First-principles data

| Crystal | Symmetry | System | Functional | Result |
|---|---|---|---|---|
| Na2ZnTe2 | Ibam, #72 | - | PET-MAD, harmonic (on a structure that the potential relaxed and DFT didn't) | upper-to-lower edge frequency ratio of the lowest phonon band gap (machine-learning potential, 1 if no gap) 1; zero-point vibrational energy (ZPVE) from a machine-learning interatomic potential 20.4 meV per atom; vibrational contribution to the entropy at T = 298 K (ML potential) 221.0 J/(mol K); lattice specific heat Cv at 298 K (harmonic phonons, ML potential) 121.5 J/(mol K) |
| RbVWO6 | Cc, #9 | element: Rb | a learned potential, harmonic, on a structure that the potential relaxed and DFT didn't | upper-to-lower edge frequency ratio of the lowest phonon band gap (machine-learning potential, 1 if no gap) 1.04; zero-point vibrational energy (ZPVE) from a machine-learning interatomic potential 69.7 meV per atom; vibrational contribution to the entropy at T = 298 K (ML potential) 200.7 J/(mol K); average vibrational frequency of Rb from a machine-learning potential 56 1/cm; one-dimensional root-mean-square displacement of rubidium at 298 K (MLIP) 0.181 Å |
| NbOTe | P4/nmm, #129 | - | PET-OMat, harmonic (on a structure that the potential relaxed and DFT didn't) | upper-to-lower edge frequency ratio of the lowest phonon band gap (machine-learning potential, 1 if no gap) 1; zero-point vibrational energy (ZPVE) from a machine-learning interatomic potential 45.6 meV per atom; vibrational contribution to the entropy at T = 298 K (ML potential) 86.1 J/(mol K); lattice specific heat Cv at 298 K (harmonic phonons, ML potential) 64.5 J/(mol K) |
| Mg5ScAl7Si5N18 | P1, #1 | - | a learned potential, harmonic, on a structure that the potential relaxed and DFT didn't | upper-to-lower edge frequency ratio of the lowest phonon band gap (machine-learning potential, 1 if no gap) 1; zero-point vibrational energy (ZPVE) from a machine-learning interatomic potential 97.8 meV per atom; vibrational contribution to the entropy at T = 298 K (ML potential) 389 J/(mol K) |
| Nd2Ti2O5Se2 | I4/mmm | - | a learned potential, harmonic, on a structure that the potential relaxed and DFT didn't | upper-to-lower edge frequency ratio of the lowest phonon band gap (machine-learning potential, 1 if no gap) 1.04; zero-point vibrational energy (ZPVE) from a machine-learning interatomic potential 53.2 meV per atom; vibrational contribution to the entropy at T = 298 K (ML potential) 263 J/(mol K) |
| Li8Sb3 | Immm, #71 | - | a learned potential, harmonic, on a structure that the potential relaxed and DFT didn't | upper-to-lower edge frequency ratio of the lowest phonon band gap (machine-learning potential, 1 if no gap) 1.31; zero-point vibrational energy (ZPVE) from a machine-learning interatomic potential 42.6 meV per atom; vibrational contribution to the entropy at T = 298 K (ML potential) 309 J/(mol K) |
| CsHg4Cl5 | C2/m, #12 | - | PET-MAD, harmonic (on a structure that the potential relaxed and DFT didn't) | upper-to-lower edge frequency ratio of the lowest phonon band gap (machine-learning potential, 1 if no gap) 1.43; zero-point vibrational energy (ZPVE) from a machine-learning interatomic potential 19.0 meV per atom; vibrational contribution to the entropy at T = 298 K (ML potential) 499 J/(mol K); lattice specific heat Cv at 298 K (harmonic phonons, ML potential) 242 J/(mol K) |
| CsTaCl6 | P63mc, #186 | - | a learned potential, harmonic, on a structure that the potential relaxed and DFT didn't | upper-to-lower edge frequency ratio of the lowest phonon band gap (machine-learning potential, 1 if no gap) 1.56; zero-point vibrational energy (ZPVE) from a machine-learning interatomic potential 29.4 meV per atom; vibrational contribution to the entropy at T = 298 K (ML potential) 323.2 J/(mol K) |
| CuHgSCl | P2/m | - | PET-MAD, harmonic, on a structure that the potential relaxed and DFT didn't | upper-to-lower edge frequency ratio of the lowest phonon band gap (machine-learning potential, 1 if no gap) 1.06; zero-point vibrational energy (ZPVE) from a machine-learning interatomic potential 27.4 meV per atom; vibrational contribution to the entropy at T = 298 K (ML potential) 167.6 J/(mol K) |
| Rb2MnBr5 | P4/mmm, #123 | - | PET-OMat, harmonic (on a structure that the potential relaxed and DFT didn't) | upper-to-lower edge frequency ratio of the lowest phonon band gap (machine-learning potential, 1 if no gap) 1.23; zero-point vibrational energy (ZPVE) from a machine-learning interatomic potential 15.6 meV per atom; vibrational contribution to the entropy at T = 298 K (ML potential) 430.4 J/(mol K); lattice specific heat Cv at 298 K (harmonic phonons, ML potential) 195.2 J/(mol K) |
| MgAgSb | C2/m, #12 | - | PET-MAD, harmonic (on a structure that the potential relaxed and DFT didn't) | upper-to-lower edge frequency ratio of the lowest phonon band gap (machine-learning potential, 1 if no gap) 1.03; zero-point vibrational energy (ZPVE) from a machine-learning interatomic potential 21.7 meV per atom; vibrational contribution to the entropy at T = 298 K (ML potential) 128.4 J/(mol K); lattice specific heat Cv at 298 K (harmonic phonons, ML potential) 72.6 J/(mol K) |
| TaMoSn | Pnma, #62 | element: Sn | a learned potential, harmonic, on a structure that the potential relaxed and DFT didn't | upper-to-lower edge frequency ratio of the lowest phonon band gap (machine-learning potential, 1 if no gap) 1; zero-point vibrational energy (ZPVE) from a machine-learning interatomic potential 26.5 meV per atom; vibrational contribution to the entropy at T = 298 K (ML potential) 108.9 J/(mol K); average vibrational frequency of Sn from a machine-learning potential 156 1/cm; one-dimensional root-mean-square displacement of tin at 298 K (MLIP) 0.067 Å |
| KInSnTe4 | I222, #23 | element: In | PET-OMAD, harmonic (on a structure that the potential relaxed and DFT didn't) | upper-to-lower edge frequency ratio of the lowest phonon band gap (machine-learning potential, 1 if no gap) 1; zero-point vibrational energy (ZPVE) from a machine-learning interatomic potential 17.4 meV per atom; vibrational contribution to the entropy at T = 298 K (ML potential) 356.3 J/(mol K); lattice specific heat Cv at 298 K (harmonic phonons, ML potential) 170.8 J/(mol K); average vibrational frequency of In from a machine-learning potential 112 1/cm; one-dimensional root-mean-square displacement of indium at 298 K (MLIP) 0.187 Å |
| LiAlGe | F-43m | - | a learned potential, harmonic, on a structure that the potential relaxed and DFT didn't | upper-to-lower edge frequency ratio of the lowest phonon band gap (machine-learning potential, 1 if no gap) 1.2; zero-point vibrational energy (ZPVE) from a machine-learning interatomic potential 47.1 meV per atom; vibrational contribution to the entropy at T = 298 K (ML potential) 72.0 J/(mol K) |
| LiCu5Be(BF4)F12 | P1, #1 | - | PET-OMat, harmonic, on a structure that the potential relaxed and DFT didn't | upper-to-lower edge frequency ratio of the lowest phonon band gap (machine-learning potential, 1 if no gap) 1.13; zero-point vibrational energy (ZPVE) from a machine-learning interatomic potential 58.5 meV per atom; vibrational contribution to the entropy at T = 298 K (ML potential) 569 J/(mol K) |
| Ti2AlC MAX phase | P63/mmc | - | a learned potential, harmonic, on a structure that the potential relaxed and DFT didn't | upper-to-lower edge frequency ratio of the lowest phonon band gap (machine-learning potential, 1 if no gap) 1.02; zero-point vibrational energy (ZPVE) from a machine-learning interatomic potential 65.8 meV per atom; vibrational contribution to the entropy at T = 298 K (ML potential) 71.6 J/(mol K) |
| Li17Sr2 | R-3m, #166 | element: Sr | a learned potential, harmonic, on a structure that the potential relaxed and DFT didn't | upper-to-lower edge frequency ratio of the lowest phonon band gap (machine-learning potential, 1 if no gap) 1.32; zero-point vibrational energy (ZPVE) from a machine-learning interatomic potential 37.2 meV per atom; vibrational contribution to the entropy at T = 298 K (ML potential) 562 J/(mol K); average vibrational frequency of Sr from a machine-learning potential 67 1/cm; one-dimensional root-mean-square displacement of strontium at 298 K (MLIP) 0.165 Å |
| KMg2Cd2As3 | P-4m2, #115 | element: K | PET-MAD, harmonic (on a structure that the potential relaxed and DFT didn't) | upper-to-lower edge frequency ratio of the lowest phonon band gap (machine-learning potential, 1 if no gap) 1.08; zero-point vibrational energy (ZPVE) from a machine-learning interatomic potential 26.0 meV per atom; vibrational contribution to the entropy at T = 298 K (ML potential) 313.6 J/(mol K); lattice specific heat Cv at 298 K (harmonic phonons, ML potential) 190.4 J/(mol K); average vibrational frequency of K from a machine-learning potential 73 1/cm |
| HfHgBi | P4/nmm, #129 | - | PET-MAD, harmonic, on a structure that the potential relaxed and DFT didn't | upper-to-lower edge frequency ratio of the lowest phonon band gap (machine-learning potential, 1 if no gap) 1; zero-point vibrational energy (ZPVE) from a machine-learning interatomic potential 14.8 meV per atom; vibrational contribution to the entropy at T = 298 K (ML potential) 153.3 J/(mol K) |
| Zn2GeSiN4 | Pc, #7 | element: Ge | a learned potential, harmonic, on a structure that the potential relaxed and DFT didn't | upper-to-lower edge frequency ratio of the lowest phonon band gap (machine-learning potential, 1 if no gap) 1.04; zero-point vibrational energy (ZPVE) from a machine-learning interatomic potential 87.1 meV per atom; vibrational contribution to the entropy at T = 298 K (ML potential) 118.4 J/(mol K); average vibrational frequency of Ge from a machine-learning potential 293 1/cm; one-dimensional root-mean-square displacement of germanium at 298 K (MLIP) 0.052 Å |
| KAgTe | P4/nmm, #129 | element: Ag | PET-OMAD, harmonic (on a structure that the potential relaxed and DFT didn't) | upper-to-lower edge frequency ratio of the lowest phonon band gap (machine-learning potential, 1 if no gap) 1; zero-point vibrational energy (ZPVE) from a machine-learning interatomic potential 16.3 meV per atom; vibrational contribution to the entropy at T = 298 K (ML potential) 149.4 J/(mol K); lattice specific heat Cv at 298 K (harmonic phonons, ML potential) 73.5 J/(mol K); average vibrational frequency of Ag from a machine-learning potential 62 1/cm; one-dimensional root-mean-square displacement of silver at 298 K (MLIP) 0.205 Å |
| perovskite RbVF3 | - | element: V | a learned potential, harmonic, on a structure that the potential relaxed and DFT didn't | upper-to-lower edge frequency ratio of the lowest phonon band gap (machine-learning potential, 1 if no gap) 1.18; zero-point vibrational energy (ZPVE) from a machine-learning interatomic potential 43.5 meV per atom; vibrational contribution to the entropy at T = 298 K (ML potential) 138.5 J/(mol K); average vibrational frequency of V from a machine-learning potential 274 1/cm; one-dimensional root-mean-square displacement of vanadium at 298 K (MLIP) 0.068 Å |
| vacancy-ordered double perovskite Cs2PtI6 | - | element: Cs | a learned potential, harmonic, on a structure that the potential relaxed and DFT didn't | upper-to-lower edge frequency ratio of the lowest phonon band gap (machine-learning potential, 1 if no gap) 1.41; zero-point vibrational energy (ZPVE) from a machine-learning interatomic potential 15.3 meV per atom; vibrational contribution to the entropy at T = 298 K (ML potential) 474.3 J/(mol K); average vibrational frequency of Cs from a machine-learning potential 52 1/cm; one-dimensional root-mean-square displacement of cesium at 298 K (MLIP) 0.169 Å |
| KLiCdO2 | Pnma | - | a learned potential, harmonic, on a structure that the potential relaxed and DFT didn't | upper-to-lower edge frequency ratio of the lowest phonon band gap (machine-learning potential, 1 if no gap) 1; zero-point vibrational energy (ZPVE) from a machine-learning interatomic potential 50.0 meV per atom; vibrational contribution to the entropy at T = 298 K (ML potential) 127.5 J/(mol K) |